Calculated properties

Calculations on Y2Rh3Ga [R-3m, #166] with r2SCAN meta-GGA yield a shear modulus of 51.9 GPa, a Young's modulus of 139 GPa, a Poisson ratio of 0.34, a density of 8.68 g/cm³, a hydrostatic bulk modulus of 141 GPa and a universal anisotropy index of 1.1.

Calculations on Sr5Cr5O14 [R-3m, #166] with r2SCAN+U yield a shear modulus of 68 GPa.

With r2SCAN meta-GGA, we obtain for Na5ErMo4O16 [I41/a] a shear modulus of 24.6 GPa, a Young's modulus of 64.6 GPa, a Poisson ratio of 0.31, a density of 4.22 g/cm³, a hydrostatic bulk modulus of 57.4 GPa and a universal anisotropy index of 0.22.

Calculations on LaBi3Ni4O12 [P1, #1] with r2SCAN+U yield a shear modulus of 64.3 GPa, a Young's modulus of 167 GPa, a Poisson ratio of 0.30, a density of 8.38 g/cm³, a hydrostatic bulk modulus of 131 GPa and a universal anisotropy index of 0.39.

With r2SCAN+U, we obtain for Fe7Sc(PO4)8 [P1] a shear modulus of 12 GPa and a Young's modulus of 21 GPa.

With r2SCAN+rVV10, we obtain for BiSbPo [P3m1] a shear modulus of 22 GPa and a Young's modulus of 55 GPa.

Calculations on LaNiPtZn [R3m] with r2SCAN meta-GGA yield a shear modulus of 32.1 GPa, a Young's modulus of 86.1 GPa, a Poisson ratio of 0.34, a density of 9.73 g/cm³, a hydrostatic bulk modulus of 90.7 GPa and a universal anisotropy index of 0.46.

Calculations on CaPt12Zn3 [Im-3m, #229] with r2SCAN meta-GGA yield a shear modulus of 69 GPa and a Young's modulus of 187 GPa.

With r2SCAN meta-GGA, we obtain for CsCa(N3)3·H2O [P-1, #2] a shear modulus of 9.0 GPa, a Young's modulus of 23.0 GPa, a Poisson ratio of 0.28, a density of 2.49 g/cm³, a hydrostatic bulk modulus of 16.1 GPa and a universal anisotropy index of 1.9.

With r2SCAN meta-GGA, we obtain for NiIr2 [Immm, #71] a shear modulus of 170 GPa and a Young's modulus of 435 GPa.

Experimentally, ScNiSi3 (Amm2) has a density of 4.09 g/cm³ (measured density). With r2SCAN meta-GGA, we obtain for ScNiSi3 [Cmmm] a shear modulus of 87.6 GPa, a Young's modulus of 216 GPa, a Poisson ratio of 0.23, a density of 4.14 g/cm³, a hydrostatic bulk modulus of 133 GPa and a universal anisotropy index of 0.21.

With r2SCAN meta-GGA, we obtain for Ca8P5Br [I-4, #82] a shear modulus of 30.4 GPa, a Young's modulus of 75.1 GPa, a Poisson ratio of 0.24, a density of 2.72 g/cm³, a hydrostatic bulk modulus of 47.6 GPa and a universal anisotropy index of 0.31.

With r2SCAN+rVV10, we obtain for La4SiTe2Se [P2/m, #10] a shear modulus of 34.4 GPa, a Young's modulus of 87.2 GPa, a Poisson ratio of 0.27, a density of 6.03 g/cm³, a hydrostatic bulk modulus of 62.6 GPa and a universal anisotropy index of 1.9.

Calculations on Ba3CoSb2O9 [P-3m1, #164] with r2SCAN+U yield a shear modulus of 81.0 GPa, a Young's modulus of 204 GPa, a Poisson ratio of 0.26, a density of 6.93 g/cm³, a hydrostatic bulk modulus of 140 GPa and a universal anisotropy index of 0.26.

With r2SCAN meta-GGA, we obtain for Sc3Sb2Te [P-3m1, #164] a shear modulus of 42 GPa and a Young's modulus of 104 GPa.

Calculations on barium tetrafluorobromate [I-4, #82] with r2SCAN meta-GGA yield a shear modulus of 6.2 GPa, a Young's modulus of 17.0 GPa, a Poisson ratio of 0.36, a density of 3.98 g/cm³, a hydrostatic bulk modulus of 20.0 GPa and a universal anisotropy index of 2.8.